r2SCAN run on tetragonal Ta3Ga2 [P4/mbm], (100) surface plane finished: surface energy = 2.61 J m-2
r2SCAN run on orthorhombic PtVB5P6O26 [Pnc2], (001) surface plane (remark: may be polar) finished: surface energy = 2.26 J m-2
r²SCAN+rVV10 run on tetragonal ordered Cd0.75Zn0.25Te [I-42m], (103) surface plane finished: surface energy = 0.52 J m-2
r2SCAN run on rhombohedral Ba6Ca6Mg(CO3)13 [R3], (21-31) surface plane finished: surface energy = 0.64 J m-2
r2SCAN run on Ba2MgUO6 [Fm-3m], (210) surface finished: surface energy = 1.05 J m-2
r2SCAN run on tetragonal Co2Al3 [I4/mmm], (107) surface plane finished: surface energy = 1.92 J m-2
r²SCAN+rVV10 run on cubic LiCa3Te4 [Pm-3m], (310) surface plane finished: surface energy = 0.54 J m-2
PBEsol run on orthorhombic MgHN [Ama2], (110) surface plane, slab thickness = 3.5 Å finished: surface energy = 0.97 J m-2
r²SCAN+U run on monoclinic Nd2CoMnO6 [P21/c], (10-1) surface plane, outermost layer O, subsurface O, O and Nd2CoMn finished: surface energy = 1.55 J m-2
r²SCAN+rVV10 run on La2O2Te [P-3m1], (01-11) surface finished: surface energy = 0.59 J m-2
r²SCAN+rVV10 run on monoclinic K2GeSe4 [P21/c], (210) surface plane finished: surface energy = 0.28 J m-2
r2SCAN run on rhombohedral Mn3FeSi4 [R3], (2-1-13) surface plane finished: surface energy = 2.02 J m-2
r²SCAN+rVV10 run on tetragonal AgCuZnGeTe4 [I-4], (211) surface plane finished: surface energy = 0.51 J m-2
r2SCAN run on orthorhombic perovskite ScAlO3, (001) surface plane, outermost layer 2 O, subsurface O finished: surface energy = 1.93 J m-2
r2SCAN run on Ba8W7N24S [P1], (-111) surface (remark: may be polar) finished: surface energy = 0.59 J m-2
r2SCAN run on cubic LiCa4B3N6 [Im-3m], (110) surface plane (remark: may be polar) finished: surface energy = 1.59 J m-2